Simulation summary

formula & symmetry & theory & result \\
\hline
Sn2GeC & P-4m2 & PBEsol & cell volume V (4 atoms) 86.54 Å³ \\
MgCe2N2Se2 & C2/m & r2SCAN & unit cell volume 265.4 Å³; number of atoms in the cell 14 \\
Hf2BCl2 & P-3m1 & HSE06+D3 & unit cell volume (Z = 1) 89.95 Å³; volume per atom 17.99 Å³ \\
Ir-Cu-Al compound IrCuAl & F-43m & rev-vdW-DF2 & unit cell volume 184.3 Å³; number of formula units Z 4 \\
Fe5Al2C3 (iron aluminum carbide) & R-3m & SevenNet-l3i5 (machine-learned potential) & cell volume V (hexagonal axes, Z = 3) 301.7 Å³ \\
cubic calcium titanium trioxide & Pm-3m & r2SCAN & volume of the conventional unit cell (5 atoms) 57.44 Å³ \\
TiGeSi2O8 & Pm & MACE-MPA-0 (machine-learned potential) & unit cell volume (Z = 1) 109.0 Å³; volume per atom 9.083 Å³ \\
HfTi3Ru4 & R-3m & r2SCAN & cell volume (hexagonal axes) 361.2 Å³; number of atoms in the cell 24 \\
BaHfSb2 (barium hafnium antimonide) & C2/m & SevenNet-l3i5 (machine-learned potential) & unit cell volume 259.4 Å³; number of formula units Z 2; volume per atom 32.42 Å³ \\
UPt2Si2 (uranium platinum silicide) & P4/nmm & MACE-MPA-0 (machine-learned potential) & unit cell volume (Z = 2) 174.4 Å³ \\
BaGaSi (barium gallium silicide) & P4/nmm & MACE-MPA-0 (machine-learned potential) & unit cell volume (6 atoms) 165.1 Å³; volume per atom 27.51 Å³ \\
LaPd2Si2 & I4/mmm & r2SCAN & cell volume 182.9 Å³; number of atoms in the cell 10 \\
Lu4P2O3 & P-6m2 & PBEsol & unit cell volume 147.7 Å³; number of formula units Z 1 \\
Ga5BiP4 (gallium bismuth phosphide) & Pm & r2SCAN+rVV10 & volume of the conventional unit cell 1751 Å³; number of atoms in the cell 80 \\
Eu-Zn-Al compound Eu2Zn7Al & P-4m2 & MACE-MPA-0 (machine-learned potential) & volume of the conventional unit cell 200.4 Å³; number of atoms in the cell 10 \\
Tl3ZrF7 (thallium zirconium fluoride) & R3m & r2SCAN & volume of the unit cell (hexagonal axes, 33 atoms) 623.7 Å³ \\